We ran PBEsol+DMFT on Zr3Ru3Ge2Si (space group #189) and found that its electronic specific heat coefficient Cel/T is 10.665 mJ/(mol K²).